DFT results

We ran DFT-r2SCAN on Ge2 Sc1 Zn4 [#62] and found that its net moment is 0.00 μB/formula unit.